Computed values

[r2SCAN] NbPtAl₂ (space group P4/mmm): cell volume V = 62.12 Å³, number of formula units Z = 1